Computed values

compound & space group & method & remark & result \\
\hline
Na2Mg3F8 & C2/m, #12 & r²SCAN & - & volume of the conventional unit cell (Z = 2) 322.4 Å³ \\
Sr4Ti4O11 & Amm2, #38 & r²SCAN+U & - & volume of the conventional unit cell (38 atoms) 484.1 Å³; volume per atom 12.74 Å³ \\
Hf2ZrVN4 & R3m, #160 & GGA-PBEsol & - & volume of the conventional unit cell (hexagonal axes, 24 atoms) 258.7 Å³ \\
P-AuBr & - & PET-OMAD-S+D3(BJ) (machine-learned potential) & - & volume of the conventional unit cell (8 atoms) 196.4 Å³ \\
AgAlS2 & R-3m, #166 & B1WC & - & volume of the conventional unit cell (hexagonal axes) 229.6 Å³; number of atoms in the cell 12 \\
AgZnAuSiTe4 & I-4 & r²SCAN+rVV10 & - & volume of the conventional unit cell (16 atoms) 464.5 Å³; volume per atom 29.03 Å³ \\
ScAlB2N4 & P3m1, #156 & SevenNet-0 (machine-learned potential) & - & volume of the conventional unit cell 71.99 Å³; number of formula units Z 1 \\
PdRu6 & C2/m, #12 & r²SCAN & - & volume of the conventional unit cell (14 atoms) 192.2 Å³; volume per atom 13.73 Å³ \\
ZnPbGeO4 & Pmc21, #26 & HSE & - & volume of the conventional unit cell 181.4 Å³; number of atoms in the cell 14; volume per atom 12.96 Å³ \\
Zr7Ni3 & P63mc, #186 & r²SCAN & - & volume of the conventional unit cell 391.4 Å³; number of atoms in the cell 20; volume per atom 19.57 Å³ \\
BaMn3S4 & P2, #3 & r²SCAN & - & volume of the conventional unit cell (Z = 1) 201.8 Å³ \\
Hf2Nb2Ta3TiC8 & P1, #1 & r²SCAN & - & volume of the conventional unit cell (Z = 1) 181.4 Å³ \\
Pb2TiZrO6 & Pmm2, #25 & GGA-PBE & - & volume of the conventional unit cell 144.2 Å³; number of formula units Z 1 \\
UPt2In & Fm-3m, #225 & MS0 & not the ground state & volume of the conventional unit cell 303.2 Å³; number of atoms in the cell 16 \\
YCuSi & P-62m & GGA-PBE & - & volume of the conventional unit cell 163.1 Å³; number of formula units Z 3 \\
BeZnSn2As4 & I-4, #82 & r²SCAN+rVV10 & - & volume of the conventional unit cell 374.9 Å³; number of atoms in the cell 16 \\